First-principles data

compound  symmetry  case  theory  surface energy [J/m2]
AlTi2O5  C2/m, monoclinic  (101) surface  r²SCAN  0.88
Sc3MgC4  Immm  (112) surface  r²SCAN  1.43
Cu3GeS4  Pmn21  (010) surface  r2SCAN+rVV10  0.50
Zn2Si2AsP3  C2, monoclinic  (001) surface, terminated by half a layer of As over Zn  r²SCAN  1.01